Simulation summary

CdCl2-type CdBr2 was studied in PBE+D3(BJ), where its unit cell volume (hexagonal axes, 9 atoms) equals 261.4 Å³ and its volume per atom equals 29.05 Å³.
Within r²SCAN, rhombohedral Sc4PdZnGa2 [R-3m, no. 166] is found to have a cell volume (hexagonal axes) of 442.8 Å³ and a number of atoms in the cell of 24.
trigonal CaTiSeO6 [P312, no. 149] was studied in PBEsol, where its unit-cell volume (9 atoms) equals 108.0 Å³ and its volume per atom equals 12.00 Å³.
monoclinic La6Ti2O5S8 [P2_1/m, no. 11] was studied in r²SCAN, where its conventional cell volume equals 837.9 Å³ and its number of formula units Z equals 2.
Within r²SCAN, orthorhombic Ta7Al [Cmmm, no. 65] is found to have a volume of the unit cell of 283.2 Å³ and a number of atoms in the cell of 16.
orthorhombic TiCr3N2 [Imm2, no. 44] was studied in PET-OMat-S (machine-learned potential) (remark: doubtful: it relaxed to a cell whose proportions differ from the given one's by over 8%), where its volume of the unit cell (Z = 2) equals 126.3 Å³.
tetragonal Lu2RhIn8 [P4/mmm, no. 123] was studied in r²SCAN, where its cell volume (Z = 1) equals 251.1 Å³.
monoclinic PtSO4 [C2/c, no. 15] was studied in r²SCAN, where its unit cell volume equals 342.2 Å³ and its number of atoms in the cell equals 24.